First-principles data

| Crystal | Symmetry | Functional | Result |
|---|---|---|---|
| Mn₅NbV₄ | P4/mmm, #123 | r2SCAN | unit cell volume (Z = 1) 137.5 Å³ |
| Cr₂N₈TeTi₆ | Cmmm, #65 | r2SCAN | unit cell volume (Z = 2) 411.4 Å³ |